First-principles data

a-Al2HfO5, Lu-on-Hf substitution by HSE (remark: this method missed its lab check; a learned potential made the glass) -> spread (1σ) across sites of the vertical defect level above Ev for charge 0 to -1 0.26 eV
a-Ta2O5, Br-on-O substitution by HSE (remark: this method missed its lab check; a learned potential made the glass; only 2 of 6 sites gave a value) -> spread (1σ) across sites of the vertical defect level above Ev for charge -1 to 0 0.05 eV
a-TiO2, Ga-on-Ti substitution by HSE (remark: this method missed its lab check; a learned potential made the glass; only 3 of 6 sites gave a value) -> spread (1σ) across sites of the vertical defect level above Ev for charge 0 to -1 0.22 eV
a-SiO2, Os-on-Si substitution by HSE (remark: this method missed its lab check; a learned potential made the glass; HSE06 spreads holes too much in silica; often inside a band) -> spread (1σ) across sites of the vertical defect level above Ev for charge +1 to +2 0.17 eV, spread (1σ) across sites of the vertical defect level above Ev for charge -1 to -2 0.14 eV
a-HfO2, Lu-on-Hf substitution by HSE (remark: this method missed its lab check; a learned potential made the glass) -> spread (1σ) across sites of the vertical defect level above Ev for charge 0 to -1 0.31 eV
a-HfSiO4, Hf-on-Si antisite by HSE (remark: this method missed its lab check; a learned potential made the glass) -> spread (1σ) across sites of the vertical defect level above Ev for charge +1 to 0 0.27 eV
a-Si4N2O5, Hf-on-Si substitution by HSE (remark: this method missed its lab check in oxides; a learned potential made the glass; HSE06 spreads holes too much in silica) -> spread (1σ) across sites of the vertical defect level above Ev for charge -1 to 0 1.31 eV
a-Al2SiO5, In-on-Al substitution by HSE (remark: this method missed its lab check; a learned potential made the glass; HSE06 spreads holes too much in silica; only 2 of 6 sites gave a value) -> spread (1σ) across sites of the vertical defect level above Ev for charge +1 to 0 0.36 eV
amorphous InGaZnO4, Te on Ga's site by HSE (remark: this method missed its lab check; a learned potential made the glass; often inside a band) -> spread (1σ) across sites of the vertical defect level above Ev for charge +2 to +3 0.28 eV, spread (1σ) across sites of the vertical defect level above Ev for charge +1 to +2 0.18 eV